Calculated properties

At the DFT (r2SCAN) level, RbNb5O13 (Pbcm) shows a crystal elongation from the Wulff construction of 1.07, a Wulff shape flatness of 1.33, a fraction of the Wulff shape covered by the predominant {hkl} family of 33 %, a weighted surface energy γ̄ (Wulff shape) of 0.74 J m⁻² and a formation energy of a 5 nm nanoparticle of -2.787 eV per atom. At the r²SCAN+rVV10 with HSE06 band edges level, aluminum in an interstitial position in rhombohedral germanium telluride (remark: further charges may be stable) shows an unpaired electron number in the q = +3 state of 0.00, an unpaired electron number in the q = +1 state of 0.00 and an unpaired electron number in the q = 0 state of 1. According to DFT (r2SCAN), Cu2MgGaS4 (I-42m) has a net magnetic moment μ of 0.1 Bohr magnetons per atom. At the r²SCAN+rVV10 level, CaAl2Br8 (C2/m, no. 12) shows a CBM effective mass of 0.47 m_0. At the DFT (r2SCAN) level, Hf4CoC2 (Cmcm, no. 63) shows a DOS at EF of 0.35 per eV per atom. At the DFT (r2SCAN) level, NbVAl (Pnma, no. 62) shows a distance between the nearest vanadium and aluminum atoms of 2.62 Å and a Nb–Nb nearest-neighbor distance of 2.73 Å. According to DFT (r2SCAN), BaRhRuO6 (P312, no. 149) has a Néel temperature of 282 K, a mean-field estimate of the ordering temperature of 546 K, a Weiss temperature of -400 K, an energy width of the spin-wave spectrum of 343 meV, a maximum magnon velocity v_max of 19 km/s and a lowest magnon velocity of 3.1 km/s. According to r²SCAN+rVV10, BeSeO4 (beryllium selenate) (P3121, no. 152) has a BTE-calculated LTC along the a axis at 300 K using r2SCAN of 5.33 W/(m·K), a κL along b at 300 K (r2SCAN, phonon BTE) of 5.33 W/(m·K), a lattice thermal conductivity κL in the c direction at 300 K from the phonon BTE with the r2SCAN functional of 9.91 W/(m·K), a Λ50 at 300 K (phonon BTE, r2SCAN) of 51.3 nm, a κL (avg., isotopically pure, 300 K, r2SCAN-BTE) of 6.91 W/(m·K) and a r2SCAN BTE 4ph share of heat-carrying phonon scattering at T = 300 K of 16.0 %. At the r²SCAN+SOC level, PbPo (Fm-3m) shows a r2SCAN gap with SOC of 0.00 eV. According to DFT (r2SCAN), Sc2CuSi2 (C2/m) has a ⟨V_Bader⟩(Sc) of 11.6 Å³, a ⟨V_Bader⟩(Cu) of 15.6 Å³ and a ⟨V_Bader⟩(Si) of 22.0 Å³. At the DFT-LDA level, Sc3Au2Pt (P4/mmm, no. 123) shows a cell volume per atom of 18 Å3/atom. At the r²SCAN+U level, MgMnSi2O6 (C2/c, no. 15) (temperature: 300 K) shows a median vg of heat-carrying phonons along the direction of lowest κ of 2.4 km/s and a median lifetime of heat-carrying phonons along the direction of lowest thermal conductivity of 3.7 ps.